[r²SCAN with HSE06 band edges] silver magnesium tin sulfide (Ag2MgSnS4) (P-42m), lithium incorporated on the magnesium sublattice: acceptor ionization energy (0/-) = 0.05 eV, (0/-) CTL below the CBM = 1.55 eV
[r2SCAN meta-GGA] Mn-Fe-Co-Ni compound MnFeCo2Ni (Fmm2), (001) in-plane biaxial strain of -1.2%: magnetic moment = 1.8 Bohr magnetons per atom